Calculated properties

When L12 Ni₃In is calculated with PBEsol+SOC, the total magnetic moment per formula unit is 0.71 μB.
When tetragonal Yb₂NpO₆ (No. 136) is calculated with r2SCAN+U, the total spin moment is 1.00 μB per formula unit.
We ran r2SCAN+rVV10 on monoclinic SbClF₆ (No. 12) and found that its magnetic moment is 0.00 μB per formula unit.
When Ti6Fe5Rh (Cmmm) is calculated with DFT-r2SCAN, the total magnetic moment is 1.21 μB/formula unit.